DFT results

[r2SCAN] Tl2ZnSe2S2 (C2): lightest principal electron mass = 0.08 m0, maximum directional electron effective mass = 0.17 m0, m*_DOS,e = 0.11 m0, energy of the next band above the CBM at the same k-point, relative to the CBM = 1.06 eV, closest approach in energy of the next band to the lowest conduction band in the vicinity of the CBM = 0.96 eV, lowest hole effective mass in any crystal direction = 0.12 m0
[r2SCAN+rVV10] CsYTe2 (cesium yttrium telluride) (P3m1): lightest principal electron mass = 0.44 m0, maximum directional electron effective mass = 1.26 m0, m*_DOS,e = 1.46 m0, energy of the next band above the CBM at the same k-point, relative to the CBM = 0.34 eV, closest approach in energy of the next band to the lowest conduction band in the vicinity of the CBM = 0.14 eV, lowest hole effective mass in any crystal direction = 0.44 m0
[r2SCAN] Rb3Au3Sb2 (R-3m): lightest principal electron mass = 0.29 m0, maximum directional electron effective mass = 1.34 m0, m*_DOS,e = 0.516 m0, energy of the next band above the CBM at the same k-point, relative to the CBM = 0.66 eV, lowest hole effective mass in any crystal direction = 0.355 m0, mh* along the heaviest direction = 0.808 m0
[r2SCAN] KAgTe2 (potassium silver telluride) (P4/mbm): lightest principal electron mass = 0.26 m0, maximum directional electron effective mass = 1.32 m0, m*_DOS,e = 4.64 m0, energy of the next band above the CBM at the same k-point, relative to the CBM = 0.21 eV, closest approach in energy of the next band to the lowest conduction band in the vicinity of the CBM = 0.00 eV, lowest hole effective mass in any crystal direction = 0.77 m0
[r2SCAN] HfS2 (R-3m): lightest principal electron mass = 0.46 m0, maximum directional electron effective mass = 2.63 m0, m*_DOS,e = 2.30 m0, energy of the next band above the CBM at the same k-point, relative to the CBM = 2.89 eV, closest approach in energy of the next band to the lowest conduction band in the vicinity of the CBM = 2.58 eV, lowest hole effective mass in any crystal direction = 0.37 m0
[r2SCAN] defect chalcopyrite Al2Te4Zn: lightest principal electron mass = 0.29 m0, maximum directional electron effective mass = 0.33 m0, m*_DOS,e = 0.626 m0, energy of the next band above the CBM at the same k-point, relative to the CBM = 0.33 eV, lowest hole effective mass in any crystal direction = 0.71 m0, mh* along the heaviest direction = 0.716 m0
[r2SCAN+rVV10] AsTe4I (P3m1): lightest principal electron mass = 0.21 m0, maximum directional electron effective mass = 0.42 m0, m*_DOS,e = 0.27 m0, energy of the next band above the CBM at the same k-point, relative to the CBM = 0.43 eV, closest approach in energy of the next band to the lowest conduction band in the vicinity of the CBM = 0.35 eV, lowest hole effective mass in any crystal direction = 0.46 m0
[a calculation of effective masses (r2SCAN on HSE06's structure, without spin-orbit coupling)] GeO2 (I-4m2): lightest principal electron mass = 0.52 m0, maximum directional electron effective mass = 0.53 m0, m*_DOS,e = 0.52 m0, energy of the next band above the CBM at the same k-point, relative to the CBM = 3.29 eV, closest approach in energy of the next band to the lowest conduction band in the vicinity of the CBM = 3.00 eV, mean hole effective mass mh* = 20.18 m0